According to r2SCAN meta-GGA, Ba5Ir2 (C2/c) has a bulk modulus of 21 GPa.